Computed values

When Cs$_2$MoS$_4$ (Pnma, no. 62) is calculated with r2SCAN+rVV10 and r2SCAN, the Frohlich constant for electrons is 3.36, the polaron binding energy for electrons is 58 meV, the electron polaron effective mass is 2.7 m₀, the hole Fröhlich parameter α$_h$ is 4.33 and the polaronic binding energy of a hole is 77 meV.
When Cu2InAlSe4 (I-4) is calculated with r²SCAN, the Frohlich constant for electrons is 0.185, the polaron binding energy for electrons is 5.3 meV, the electron polaron effective mass is 0.11 m₀, the hole Fröhlich parameter α$_h$ is 0.563, the polaronic binding energy of a hole is 16 meV and the ⟨ħω_LO⟩ is 29 meV.
We ran r²SCAN on CsSiB3O7 (Pna21) and found that its Frohlich constant for electrons is 3.30, its polaron binding energy for electrons is 162 meV, its electron polaron effective mass is 1.1 m₀, its hole Fröhlich parameter α$_h$ is 9.52 and its ⟨ħω_LO⟩ is 47 meV.
We ran r2SCAN+rVV10 and r2SCAN on P$_2$Pd$_3$S$_2$Se$_6$ (P$\bar{3}$m1, no. 164) and found that its Frohlich constant for electrons is 0.173, its polaron binding energy for electrons is 6.6 meV, its electron polaron effective mass is 0.44 m₀, its hole Fröhlich parameter α$_h$ is 0.324, its polaronic binding energy of a hole is 12 meV and its h⁺ polaron eff. mass is 1.9 m₀.
When HoRbS$_2$ (R$\bar{3}$m, no. 166) is calculated with r2SCAN+rVV10 and r2SCAN, the Frohlich constant for electrons is 1.94, the polaron binding energy for electrons is 69 meV, the electron polaron effective mass is 0.78 m₀, the hole Fröhlich parameter α$_h$ is 2.32, the polaronic binding energy of a hole is 82 meV and the h⁺ polaron eff. mass is 1.3 m₀.
We ran r²SCAN on post-perovskite GeMgO$_3$ (Cmcm, no. 63) and found that its Frohlich constant for electrons is 1.69, its polaron binding energy for electrons is 132 meV, its electron polaron effective mass is 0.43 m₀, its hole Fröhlich parameter α$_h$ is 4.26, its polaronic binding energy of a hole is 349 meV and its h⁺ polaron eff. mass is 6.0 m₀.
When Hf$_3$O$_8$Ti (I$\bar{4}$2m, no. 121) is calculated with r²SCAN, the Frohlich constant for electrons is 5.55, the hole Fröhlich parameter α$_h$ is 3.67, the polaronic binding energy of a hole is 243 meV, the h⁺ polaron eff. mass is 4.3 m₀ and the ⟨ħω_LO⟩ is 63 meV.
When O$_8$SnW$_2$ (P2/c, no. 13) is calculated with r²SCAN, the Frohlich constant for electrons is 2.18, the polaron binding energy for electrons is 147 meV, the electron polaron effective mass is 1.4 m₀ and the ⟨ħω_LO⟩ is 66 meV.
We ran r²SCAN on CuO$_6$Y$_3$ (P$\bar{1}$, no. 2) and found that its Frohlich constant for electrons is 3.38, its polaron binding energy for electrons is 203 meV, its electron polaron effective mass is 5.4 m₀ and its ⟨ħω_LO⟩ is 57 meV.
We ran r²SCAN on melilite-type Ge$_2$OS$_6$Sr$_2$Zn and found that its Frohlich constant for electrons is 1.16, its polaron binding energy for electrons is 42 meV, its electron polaron effective mass is 0.37 m₀, its hole Fröhlich parameter α$_h$ is 3.42 and its polaronic binding energy of a hole is 127 meV.
We ran r²SCAN on Al$_5$AuS$_8$ (F$\bar{4}$3m, no. 216) and found that its Frohlich constant for electrons is 0.534, its polaron binding energy for electrons is 29 meV, its electron polaron effective mass is 0.29 m₀, its polaronic binding energy of a hole is 64 meV and its ⟨ħω_LO⟩ is 54 meV.
When AlF$_4$Rb (P4/mbm, no. 127) is calculated with r²SCAN, the Frohlich constant for electrons is 4.50, the polaron binding energy for electrons is 208 meV, the electron polaron effective mass is 1.5 m₀ and the ⟨ħω_LO⟩ is 43 meV.
We ran r²SCAN on Ag2BiO3 (Pnn2) and found that its Frohlich constant for electrons is 2.22, its polaron binding energy for electrons is 86 meV, its electron polaron effective mass is 3.5 m₀, its hole Fröhlich parameter α$_h$ is 1.62, its polaronic binding energy of a hole is 62 meV and its h⁺ polaron eff. mass is 1.7 m₀.
We ran r²SCAN on ZnO (R3m) and found that its Frohlich constant for electrons is 0.722, its polaron binding energy for electrons is 51 meV, its electron polaron effective mass is 0.22 m₀, its hole Fröhlich parameter α$_h$ is 2.03 and its polaronic binding energy of a hole is 145 meV.
We ran r²SCAN on HgS$_2$Zn (Pmn2$_1$, no. 31) and found that its Frohlich constant for electrons is 0.547, its polaron binding energy for electrons is 15 meV, its electron polaron effective mass is 0.13 m₀, its hole Fröhlich parameter α$_h$ is 1.27 and its polaronic binding energy of a hole is 36 meV.
When BaS$_3$SrZn (Pnma, no. 62) is calculated with r2SCAN+rVV10 and r2SCAN, the Frohlich constant for electrons is 1.66, the polaron binding energy for electrons is 58 meV, the electron polaron effective mass is 0.68 m₀, the hole Fröhlich parameter α$_h$ is 2.63 and the polaronic binding energy of a hole is 93 meV.
When Cu2MoSe4 (I-42m) is calculated with r2SCAN+rVV10 and r2SCAN, the Frohlich constant for electrons is 0.147, the polaron binding energy for electrons is 4.1 meV, the electron polaron effective mass is 1.3 m₀, the hole Fröhlich parameter α$_h$ is 0.107, the polaronic binding energy of a hole is 3.1 meV and the h⁺ polaron eff. mass is 0.76 m₀.
We ran r2SCAN+rVV10 and r2SCAN on AgBrH$_3$N (P2$_1$/m, no. 11) and found that its Frohlich constant for electrons is 2.49, its polaron binding energy for electrons is 44 meV, its electron polaron effective mass is 0.64 m₀, its hole Fröhlich parameter α$_h$ is 5.47, its polaronic binding energy of a hole is 101 meV and its ⟨ħω_LO⟩ is 17 meV.
We ran r2SCAN+rVV10 and r2SCAN on Ge5F12 (P21/c) and found that its Frohlich constant for electrons is 8.67, its hole Fröhlich parameter α$_h$ is 13.0 and its ⟨ħω_LO⟩ is 40 meV.
We ran r²SCAN on beta-Cl$_3$NY$_2$ (C2/m, no. 12) and found that its Frohlich constant for electrons is 3.39, its polaron binding energy for electrons is 154 meV, its electron polaron effective mass is 3.6 m₀ and its ⟨ħω_LO⟩ is 43 meV.
We ran r²SCAN on BaZn(SO4)2 (P-3) and found that its Frohlich constant for electrons is 3.37, its polaron binding energy for electrons is 158 meV, its electron polaron effective mass is 1.1 m₀, its hole Fröhlich parameter α$_h$ is 7.25 and its ⟨ħω_LO⟩ is 45 meV.
We ran r²SCAN on Ag$_2$La$_2$O$_2$STe (P4mm, no. 99) and found that its Frohlich constant for electrons is 1.21, its polaron binding energy for electrons is 44 meV, its electron polaron effective mass is 0.44 m₀, its hole Fröhlich parameter α$_h$ is 1.80, its polaronic binding energy of a hole is 66 meV and its h⁺ polaron eff. mass is 0.88 m₀.
When Bi$_2$O$_2$Se (I4/mmm, no. 139) is calculated with r²SCAN, the Frohlich constant for electrons is 0.875, the polaron binding energy for electrons is 29 meV, the electron polaron effective mass is 0.22 m₀ and the ⟨ħω_LO⟩ is 33 meV.
We ran r2SCAN+rVV10 and r2SCAN on GaInSeTe (P3m1, no. 156) and found that its Frohlich constant for electrons is 0.249, its polaron binding energy for electrons is 6.0 meV, its electron polaron effective mass is 0.16 m₀, its hole Fröhlich parameter α$_h$ is 0.391, its polaronic binding energy of a hole is 9.5 meV and its h⁺ polaron eff. mass is 0.29 m₀.
When Sr2B2O5 (P-1) is calculated with r²SCAN, the Frohlich constant for electrons is 2.81, the polaron binding energy for electrons is 164 meV, the electron polaron effective mass is 1.0 m₀, the hole Fröhlich parameter α$_h$ is 9.51 and the ⟨ħω_LO⟩ is 56 meV.
When NiBaTeO6 (P312, no. 149) is calculated with r2SCAN+U, the Frohlich constant for electrons is 3.32, the polaron binding energy for electrons is 141 meV, the electron polaron effective mass is 3.8 m₀, the hole Fröhlich parameter α$_h$ is 4.77, the polaronic binding energy of a hole is 210 meV and the h⁺ polaron eff. mass is 15 m₀.
We ran r2SCAN+rVV10 and r2SCAN on BiSe$_3$Si (R$\bar{3}$, no. 148) and found that its Frohlich constant for electrons is 0.642, its polaron binding energy for electrons is 12 meV, its electron polaron effective mass is 0.21 m₀, its hole Fröhlich parameter α$_h$ is 1.14, its polaronic binding energy of a hole is 23 meV and its h⁺ polaron eff. mass is 0.67 m₀.
We ran r2SCAN+rVV10 and r2SCAN on BaIn$_2$S$_2$Te$_2$ (Cccm, no. 66) and found that its Frohlich constant for electrons is 1.26, its polaron binding energy for electrons is 28 meV, its electron polaron effective mass is 0.53 m₀, its hole Fröhlich parameter α$_h$ is 2.08, its polaronic binding energy of a hole is 47 meV and its ⟨ħω_LO⟩ is 22 meV.
We ran r²SCAN on LaBiO3 (C2/c) and found that its Frohlich constant for electrons is 3.09, its polaron binding energy for electrons is 130 meV, its electron polaron effective mass is 1.3 m₀ and its ⟨ħω_LO⟩ is 40 meV.
When SrBi2O(BO3)2 (P63/m) is calculated with r2SCAN+rVV10 and r2SCAN, the Frohlich constant for electrons is 4.95, the polaron binding energy for electrons is 261 meV, the electron polaron effective mass is 10 m₀, the hole Fröhlich parameter α$_h$ is 3.43, the polaronic binding energy of a hole is 176 meV and the h⁺ polaron eff. mass is 2.8 m₀.
When WSe2 (P-6m2) is calculated with r2SCAN+rVV10 and r2SCAN, the Frohlich constant for electrons is 0.015, the polaron binding energy for electrons is 0.47 meV, the electron polaron effective mass is 0.58 m₀, the hole Fröhlich parameter α$_h$ is 0.021, the polaronic binding energy of a hole is 0.65 meV and the h⁺ polaron eff. mass is 1.1 m₀.
When InNd3S6 (Pnnm, no. 58) is calculated with r²SCAN, the Frohlich constant for electrons is 1.59, the polaron binding energy for electrons is 46 meV, the electron polaron effective mass is 0.77 m₀ and the ⟨ħω_LO⟩ is 28 meV.